DFT results

Crystal; Symmetry; Functional; Result
Ti5Al11; C2/m; r2SCAN; "unit cell volume 502.4 Å³; number of formula units Z 2"
Pd3NaGe2; Imma, #74; r2SCAN; unit cell volume (24 atoms) 423.6 Å³
NbB2; Pmmn, #59; PBEsol; "unit cell volume 62.18 Å³; number of formula units Z 2; volume per atom 10.36 Å³"
Ru; Fm-3m, #225; PBE; "unit cell volume 55.80 Å³; number of atoms in the cell 4; volume per atom 13.95 Å³"